Task: estimate the HSE result for Ba2CdSeO6 (space group No. 225).
Answer: theoretical smallest valence-to-conduction band gap at the same k-point 1.766 eV, GH 65.73 GPa, E_Hill 168.4 GPa, C11 210.4 GPa, C12 86.78 GPa and C44 68.49 GPa

In the lab, Bi4Ti3O12 (phase not stated) shows a density of 8.04 g/cm³.
Task: estimate the r²SCAN+U result for BIT (Bi4Ti3O12) (space group No. 148).
Answer: density 8.46 g/cm³ and ΔE vs. competing phases 64 meV atom⁻¹